Computed values

compound  symmetry  functional  formation energy [eV atom⁻¹]
Cu2O4P  I-42m  r2SCAN  -1.52
Ba6Mn2PdTe3O18  P-3m1  HSE06  -2.03